First-principles data

formula & space group & system & theory & result \\
\hline
In1 Ir2 Nb2 Sb1(101) surface & I$\bar{4}$2d, tetragonal & terminated by half a plane of Ir, with NbSb beneath & r2SCAN & electron work function 4.2 eV \\
AgZnGaTe3 & Cm & - & r²SCAN and r²SCAN+rVV10 & maximum polar LO phonon wavenumber 232 cm^-1 \\